Calculated properties

monoclinic Gd2WO6 by r²SCAN (remark: the magnetic order is undecided) → magnetic moment 0.00 μB per formula unit
RuCoSi2 (P21) by vdW-DF-cx (remark: other calculations of this phase find no net moment) → magnetic moment 0.71 μB per formula unit
Mn3Au5 (P4/mmm) by PBEsol (remark: other calculations of this phase find no net moment) → magnetic moment 12.04 μB per formula unit
Cs2K2MgIn2As4 (Pban) by r²SCAN+rVV10 → magnetic moment 0.00 μB per formula unit
C16Co2F24Se8 (P-1) by r²SCAN0 (remark: another spin order may be lower) → magnetic moment 2.0 μB per formula unit
Pr2NdSi2 (P4/mbm) by rev-vdW-DF2 (remark: 4f moments left out) → magnetic moment 0.00 μB per formula unit
BBO (BaB2O4) (R3c) by r²SCAN → magnetic moment 0.00 μB per formula unit
SbTeCl (F-43m) by rev-vdW-DF2 → magnetic moment 0.00 μB per formula unit